r2SCAN+rVV10 predicts that MgAl2S4 on MgAl2Se4 has a binding energy of 11.9 meV/Å², a spacing of 3.58 Å and an interface dipole of -0.00300 eV.

r2SCAN+rVV10 predicts that YOBr on Bi2Te3 has a binding energy of 11.1 meV/Å², a spacing of 3.68 Å and an interface dipole of -0.0885 eV.

r2SCAN+rVV10 predicts that a MoTeS/WSeTe van der Waals heterostructure (remark: unreliable, as it has next to no gap) has a binding energy of 18.46 meV/Å², a spacing of 3.60 Å and an interface dipole of 0.364 eV.

r2SCAN+rVV10 gives a PtSeS/WTeSe van der Waals heterostructure a binding energy of 16.24 meV/Å², a spacing of 3.392 Å and an interface dipole of 0.128 eV.